{"compound": "SrSnS3", "space_group": "Pnma, no. 62", "system": "Sn monovacancy, growth conditions most conducive to defect formation", "method": "r2SCAN with HSE06 band edges", "defect formation energy at the valence band maximum (q = -3) [eV]": 6.82, "defect formation energy at the valence band maximum (q = -4) [eV]": 8.35}
{"compound": "molybdenum sulfide selenide", "space_group": "P-6m2, no. 187", "system": "S on the Se site, growth conditions most conducive to defect formation", "method": "r2SCAN+rVV10 with HSE06 band edges", "defect formation energy at the valence band maximum (q = 0) [eV]": -0.06}
{"compound": "Ga2SbSe4", "space_group": "P4/nnc, no. 126", "system": "Sb monovacancy, growth conditions most conducive to defect formation", "method": "r2SCAN+rVV10 with HSE06 band edges", "defect formation energy at the valence band maximum (q = -1) [eV]": 2.23, "defect formation energy at the valence band maximum (q = -2) [eV]": 3.68, "defect formation energy at the valence band maximum (q = -3) [eV]": 5.44}
{"compound": "Ba2WO3F4", "space_group": "Cc", "system": "Ba vacancy, site 4a at 0 0.12 0, in the growth that favours it most", "method": "r2SCAN with HSE06 band edges", "defect formation energy at the valence band maximum (q = +3) [eV]": -0.70, "defect formation energy at the valence band maximum (q = +1) [eV]": 3.51, "defect formation energy at the valence band maximum (q = 0) [eV]": 5.09, "defect formation energy at the valence band maximum (q = -1) [eV]": 6.29, "defect formation energy at the valence band maximum (q = -2) [eV]": 8.13}
{"compound": "Ca2BiO2(AsO4)", "space_group": "Cmc21", "system": "N on O's site, site 4a at 0 0.18 0.76, in the growth that favours it most", "method": "r2SCAN with HSE06 band edges", "defect formation energy at the valence band maximum (q = +1) [eV]": 2.71, "defect formation energy at the valence band maximum (q = 0) [eV]": 3.06, "defect formation energy at the valence band maximum (q = -1) [eV]": 4.83}
{"compound": "alpha-V2O5", "space_group": "Pmmn", "system": "O vacancy, site 4e at 0.25 0.1 0.49, in the growth that favours it most", "method": "r2SCAN+rVV10 with HSE06 band edges", "remark": "further charges may be stable", "defect formation energy at the valence band maximum (q = +2) [eV]": -3.82, "defect formation energy at the valence band maximum (q = +1) [eV]": -1.41}
{"compound": "rock-salt strontium telluride", "system": "F on the Te site, growth conditions most conducive to defect formation", "method": "r2SCAN+rVV10 with HSE06 band edges", "remark": "further charges may be stable", "defect formation energy at the valence band maximum (q = +1) [eV]": -0.80, "defect formation energy at the valence band maximum (q = -1) [eV]": 4.13}
{"compound": "RbSn2(PO4)3", "space_group": "R-3", "system": "Al on Sn's site, site 6c at 0 0 0.15, in the growth that favours it most", "method": "r2SCAN with HSE06 band edges", "remark": "further charges may be stable", "defect formation energy at the valence band maximum (q = -1) [eV]": 3.44}